Within DFT-r2SCAN, AgNbS3 (No. 63) (300 K) is found to have a phonon thermal conductivity along the a axis of 6.3 W/(m K), a lattice thermal conductivity along the b axis of 1.5 W/(m K) and a lattice part of the thermal conductivity along c of 6.7 W/(m K).
Within DFT-r2SCAN, tetragonal double perovskite barium holmium tantalate (300 K) is found to have a phonon thermal conductivity of 2.4 W/(m K), a phonon thermal conductivity of the isotopically pure crystal of 2.4 W/(m K), a κL at 100 nm grain size of 2.3 W/(m K), a phonon thermal diffusivity of 1.0 mm²/s, a volumetric heat capacity at constant volume of 2.31 MJ/(m³ K) and a heat-capacity-weighted relative anharmonic linewidth (% of phonon frequency) of 4.7.
Within DFT-r2SCAN, zinc silicate (No. 122) (300 K) is found to have a phonon thermal conductivity of 11 W/(m K), a phonon thermal conductivity of the isotopically pure crystal of 11 W/(m K), a κL at 100 nm grain size of 5.8 W/(m K), a phonon thermal diffusivity of 4.1 mm²/s, a volumetric heat capacity at constant volume of 2.58 MJ/(m³ K) and a heat-capacity-weighted relative anharmonic linewidth (% of phonon frequency) of 1.3.
Within r²SCAN+rVV10, alpha-strontium bromide (300 K) is found to have a phonon thermal conductivity of 0.59 W/(m K), a phonon thermal conductivity of the isotopically pure crystal of 0.59 W/(m K), a κL at 100 nm grain size of 0.55 W/(m K), a phonon thermal diffusivity of 0.46 mm²/s, a volumetric heat capacity at constant volume of 1.28 MJ/(m³ K) and a heat-capacity-weighted relative anharmonic linewidth (% of phonon frequency) of 5.2.
Within r²SCAN+rVV10, CdIn4Sb4Se (No. 160) (300 K) is found to have a phonon thermal conductivity of 6.6 W/(m K), a phonon thermal conductivity of the isotopically pure crystal of 6.6 W/(m K), a κL at 100 nm grain size of 2.9 W/(m K), a phonon thermal diffusivity of 5.5 mm²/s, a volumetric heat capacity at constant volume of 1.20 MJ/(m³ K) and a heat-capacity-weighted relative anharmonic linewidth (% of phonon frequency) of 1.7.
Ca5MgTe6 (No. 12) (300 K) was studied in r²SCAN+rVV10, where its phonon thermal conductivity equals 4.7 W/(m K), its phonon thermal conductivity of the isotopically pure crystal equals 4.7 W/(m K), its κL at 100 nm grain size equals 2.6 W/(m K), its phonon thermal diffusivity equals 3.6 mm²/s, its volumetric heat capacity at constant volume equals 1.29 MJ/(m³ K) and its heat-capacity-weighted relative anharmonic linewidth (% of phonon frequency) equals 3.7.
Within r²SCAN+U, MnCrGeO6 (No. 102) (300 K) is found to have a phonon thermal conductivity of 25 W/(m K), a phonon thermal conductivity of the isotopically pure crystal of 25 W/(m K), a κL at 100 nm grain size of 14 W/(m K), a phonon thermal diffusivity of 8.0 mm²/s, a volumetric heat capacity at constant volume of 3.08 MJ/(m³ K) and a heat-capacity-weighted relative anharmonic linewidth (% of phonon frequency) of 0.99.
Within DFT-r2SCAN, YAlS3 (Pnma) (at 600 K) is found to have a phonon thermal conductivity of 1.4 W/(m K), a phonon thermal conductivity of the isotopically pure crystal of 1.4 W/(m K), a κL at 100 nm grain size of 1.3 W/(m K), a phonon thermal diffusivity of 0.69 mm²/s, a volumetric heat capacity at constant volume of 2.09 MJ/(m³ K) and a heat-capacity-weighted relative anharmonic linewidth (% of phonon frequency) of 6.7.
Nd2SnS5 (No. 55) (600 K) was studied in DFT-r2SCAN, where its phonon thermal conductivity along the a axis equals 0.99 W/(m K), its lattice thermal conductivity along the b axis equals 1.3 W/(m K) and its lattice part of the thermal conductivity along c equals 2.0 W/(m K).
Within r²SCAN+rVV10, Ga4BiAs3 (No. 38) (600 K) (remark: metallic, and in good metals electrons carry most of the heat; the lattice part leaves out scattering by electrons, so may be too high) is found to have a phonon thermal conductivity of 6.0 W/(m K), a phonon thermal conductivity of the isotopically pure crystal of 6.1 W/(m K), a κL at 100 nm grain size of 4.0 W/(m K), a phonon thermal diffusivity of 3.6 mm²/s, a volumetric heat capacity at constant volume of 1.66 MJ/(m³ K) and a heat-capacity-weighted relative anharmonic linewidth (% of phonon frequency) of 1.6.
AuAsO3 (C2/m) (at 300 K) was studied in DFT-r2SCAN, where its phonon thermal conductivity along the a axis equals 17 W/(m K), its lattice thermal conductivity along the b axis equals 14 W/(m K) and its lattice part of the thermal conductivity along c equals 21 W/(m K).
Within r²SCAN+rVV10, AlSbO3 (No. 148) (300 K) is found to have a phonon thermal conductivity of 31 W/(m K), a phonon thermal conductivity of the isotopically pure crystal of 31 W/(m K), a κL at 100 nm grain size of 10 W/(m K), a phonon thermal diffusivity of 15 mm²/s, a volumetric heat capacity at constant volume of 2.11 MJ/(m³ K) and a heat-capacity-weighted relative anharmonic linewidth (% of phonon frequency) of 1.0.